Within hybrid DFT (HSE06), an iridium-on-palladium substitution (Ir_Pd) in Ba4PdP2 in I-42d (1 in 4) (remark: doubtful) is found to have a net spin magnetization integrated over the cell of 0.000 Bohr magnetons and a largest single-site spin moment (m_max) of 0.001 Bohr magnetons.
Within DFT (r2SCAN), SrPbGeO4 in P212121 is found to have a Pb 6s PDOS per atom integrated over occupied states of 1.8, a normalized first moment of the occupied Pb 6s projected density of states about the VBM of -5.39 eV, a Pb 6p PDOS per atom integrated over occupied states of 1.0, a normalized first moment of the occupied Pb 6p projected density of states about the VBM of -2.36 eV, a Ge 4s PDOS per atom integrated over occupied states of 0.5 and a normalized first moment of the occupied Ge 4s projected density of states about the VBM of -6.47 eV.
MnNiRh4Ga2 in P4/mmm was studied in DFT (r2SCAN), where its μ_0M_s equals 0.76 T and its degree of spin polarisation at the Fermi energy equals -33 %.
Within DFT (r2SCAN), Sc2TiN3 in I4/mmm is found to have a ΔH_f of -2.08 eV per atom.